First-principles data

Formula & Symmetry & Theory & Remark & Result \\
\hline
ZnGeSiO5 & Pnma & r2SCAN meta-GGA & - & magnetic moment 0.00 μB/formula unit \\
tetragonal Ag2MnS4Si & I-42m, No. 121 & DD-r2SCANH & other calculations of this phase find no net moment & net magnetic moment 5.00 μB per formula unit \\